DFT results

formula  space group  case  method  remark  result
cubic Ba2Sr6RhAu  Fm-3m  -  r2SCAN meta-GGA  -  plasma frequency 2.44 eV; rms Fermi velocity 4.39 ×10⁵ m/s; resistivity times mean free path 37.6 ×10⁻¹⁶ Ω m²; spin polarisation of current -21 %
cubic MgHfIrZn  F-43m  -  r2SCAN meta-GGA  -  mean Bader basin volume (Mg) 5.3 Å³; mean Bader basin volume (Hf) 13.8 Å³; mean Bader basin volume (Ir) 29.4 Å³; mean Bader basin volume (Zn) 17.6 Å³
Cu2GeSe3  Cmc21  -1% biaxial strain in the (010) plane  r2SCAN meta-GGA  -  energy relative to the unstrained cell 1.819 meV/atom; mean in-plane stress, positive in tension -1.257 GPa
monoclinic HfZr2S2Se2Te2  Cm  ε_biax = +2.4% in the (001) plane, all other strains zero  HISS  doubtful  calculated smallest direct gap 0.416 eV